Na$_{3}$O(N$_{3}$) in R$\bar{3}$m by vdW-DF-cx => magnetization M 0.00 μB/atom
K4H3(OH) in Amm2 by rev-vdW-DF2 => calculated energy band gap 3.24 eV
Zr$_{3}$Ga$_{2}$ in P4/mbm by PBE => density ρ 6.84 g/cc, ΔE vs. competing phases -10 meV/atom, cohesive energy per atom 5.32 eV atom⁻¹, N(E$_{F}$) 1.05 per eV per atom
Sr(HF)$_{2}$(HF$_{2}$)F in P1, gap: G0W0, wavelength: 150, thickness: 500 by r2SCAN => calculated Kane energy at the minimum direct band gap 0.59 eV